With Boltzmann equation in r2SCAN, we obtain for Ca6Cl13Tl (R-3, #148) (temperature: 300) a r2SCAN BTE lattice thermal conductivity at room temperature, averaged over x, y and z of 0.52 W m-1 K-1.